Calculated properties

Task: estimate the PET-OMAD-S (machine-learned potential) result for HfZrN2O (#107).
Answer: lowest zone-center optical phonon frequency (negative if imaginary) 171.1 cm⁻¹, average linear CTE at 300 K 0.461 ×10⁻⁶ K⁻¹, Grüneisen parameter at 300 K 0.120, Cp (300 K) 94.30 J/(mol K) and entropy S at T = 298.15 K 102.05 J/(mol K)

Task: estimate the PBEsol result for ordered GaAs0.2Sb0.8 (#119).
Answer: lowest zone-center optical phonon frequency (negative if imaginary) 39.06 cm⁻¹, average linear CTE at 300 K 5.507 ×10⁻⁶ K⁻¹, Grüneisen parameter at 300 K 0.625, Cp (300 K) 47.56 J/(mol K) and entropy S at T = 298.15 K 76.96 J/(mol K)

Task: estimate the PBEsol result for ordered InP0.8As0.2 (#44).
Answer: lowest zone-center optical phonon frequency (negative if imaginary) 47.83 cm⁻¹, average linear CTE at 300 K 4.015 ×10⁻⁶ K⁻¹, Grüneisen parameter at 300 K 0.529, Cp (300 K) 45.82 J/(mol K) and entropy S at T = 298.15 K 68.04 J/(mol K)

Task: estimate the PET-OMAD-S (machine-learned potential) result for TiTaMoAl (#216).
Answer: lowest zone-center optical phonon frequency (negative if imaginary) 154.2 cm⁻¹, average linear CTE at 300 K 7.601 ×10⁻⁶ K⁻¹, Grüneisen parameter at 300 K 1.635, Cp (300 K) 92.40 J/(mol K) and entropy S at T = 298.15 K 119.32 J/(mol K)

Q: What does PBEsol give for SiO2 (I41/amd)?
A: The lowest zone-center optical phonon frequency (negative if imaginary) is 336.1 cm⁻¹, the average linear CTE at 300 K is 3.504 ×10⁻⁶ K⁻¹, the Grüneisen parameter at 300 K is 0.893, the Cp (300 K) is 43.29 J/(mol K) and the entropy S at T = 298.15 K is 28.710 J/(mol K).
As measured, SiO2 (amorphous, fused silica) has a linear thermal expansion coefficient of 0.55 10⁻⁶/K (mean). As measured, SiO2 (quartz, P3121) has a standard entropy of 41.84 J/(mol K) (298.15 K). As measured, SiO2 (tridymite) has a heat capacity of 44.4 J/(mol K) (298 K). As measured, SiO2 (α) has a Grüneisen parameter of 0.7.

Task: estimate the PBEsol result for Sr2BiI (#166).
Answer: lowest zone-center optical phonon frequency (negative if imaginary) 49.41 cm⁻¹, average linear CTE at 300 K 25.00 ×10⁻⁶ K⁻¹, Grüneisen parameter at 300 K 1.620, Cp (300 K) 101.96 J/(mol K) and entropy S at T = 298.15 K 206.68 J/(mol K)

Task: estimate the PET-OMAD-S (machine-learned potential) result for AuAgSe4 (#13).
Answer: lowest zone-center optical phonon frequency (negative if imaginary) 52.89 cm⁻¹, average linear CTE at 300 K 17.78 ×10⁻⁶ K⁻¹, Grüneisen parameter at 300 K 1.208, Cp (300 K) 146.88 J/(mol K) and entropy S at T = 298.15 K 247.32 J/(mol K)

Q: What does PET-OMAD-S (machine-learned potential) give for Ge3SiO8 (P2/m)?
A: The lowest zone-center optical phonon frequency (negative if imaginary) is 147.4 cm⁻¹, the average linear CTE at 300 K is 5.630 ×10⁻⁶ K⁻¹, the Grüneisen parameter at 300 K is 1.273, the Cp (300 K) is 201.4 J/(mol K) and the entropy S at T = 298.15 K is 158.0 J/(mol K).

Task: estimate the PBEsol result for magnesium indium selenide (MgIn2Se4) (#111).
Answer: lowest zone-center optical phonon frequency (negative if imaginary) 52.15 cm⁻¹, average linear CTE at 300 K 7.910 ×10⁻⁶ K⁻¹, Grüneisen parameter at 300 K 0.538, Cp (300 K) 166.39 J/(mol K) and entropy S at T = 298.15 K 276.15 J/(mol K)

Q: What does PBEsol give for InAlO3 (P63/mmc)?
A: The lowest zone-center optical phonon frequency (negative if imaginary) is 91.03 cm⁻¹, the average linear CTE at 300 K is 5.405 ×10⁻⁶ K⁻¹, the basal-plane linear expansion coefficient α_⊥ at 300 K is 6.782 ×10⁻⁶ K⁻¹, the linear thermal expansivity along c at 300 K is 2.653 ×10⁻⁶ K⁻¹, the Grüneisen parameter at 300 K is 1.154 and the Cp (300 K) is 91.70 J/(mol K).

Task: estimate the r2SCAN result for B2PSb (#122).
Answer: lowest zone-center optical phonon frequency (negative if imaginary) 163.1 cm⁻¹, average linear CTE at 300 K 3.771 ×10⁻⁶ K⁻¹, basal-plane linear expansion coefficient α_⊥ at 300 K 3.891 ×10⁻⁶ K⁻¹, linear thermal expansivity along c at 300 K 3.531 ×10⁻⁶ K⁻¹, Grüneisen parameter at 300 K 0.796 and Cp (300 K) 67.00 J/(mol K)

Task: estimate the r2SCAN result for CaLaS2 (#123).
Answer: lowest zone-center optical phonon frequency (negative if imaginary) 113.0 cm⁻¹, average linear CTE at 300 K 11.73 ×10⁻⁶ K⁻¹, basal-plane linear expansion coefficient α_⊥ at 300 K 11.53 ×10⁻⁶ K⁻¹, linear thermal expansivity along c at 300 K 12.13 ×10⁻⁶ K⁻¹, Grüneisen parameter at 300 K 1.619 and Cp (300 K) 95.40 J/(mol K)

Q: What does r2SCAN give for AuAgS4 (#13)?
A: The lowest zone-center optical phonon frequency (negative if imaginary) is 48.34 cm⁻¹, the average linear CTE at 300 K is 15.23 ×10⁻⁶ K⁻¹, the Grüneisen parameter at 300 K is 0.981, the Cp (300 K) is 136.86 J/(mol K) and the entropy S at T = 298.15 K is 198.96 J/(mol K).

Task: estimate the PBEsol result for fluorite-type Al2Cu (#225).
Answer: lowest zone-center optical phonon frequency (negative if imaginary) 263.9 cm⁻¹, average linear CTE at 300 K 12.00 ×10⁻⁶ K⁻¹, Grüneisen parameter at 300 K 1.531, Cp (300 K) 68.97 J/(mol K) and entropy S at T = 298.15 K 76.59 J/(mol K)
Measurements on Al2Cu (I4/mcm) find a linear thermal expansion coefficient of 16.1 10⁻⁶/K and a heat capacity of 73.56 J/(mol K) (290 to 373 K, mean over 17-100 C).

Q: What does PBEsol give for TiRuSi (#62)?
A: The lowest zone-center optical phonon frequency (negative if imaginary) is 75.25 cm⁻¹, the average linear CTE at 300 K is 6.870 ×10⁻⁶ K⁻¹, the Grüneisen parameter at 300 K is 1.593, the Cp (300 K) is 67.56 J/(mol K) and the entropy S at T = 298.15 K is 77.61 J/(mol K).

Task: estimate the PET-OMAD-S (machine-learned potential) result for VNO (#14).
Answer: lowest zone-center optical phonon frequency (negative if imaginary) 181.3 cm⁻¹, average linear CTE at 300 K 6.251 ×10⁻⁶ K⁻¹, Grüneisen parameter at 300 K 1.425, Cp (300 K) 52.14 J/(mol K) and entropy S at T = 298.15 K 38.37 J/(mol K)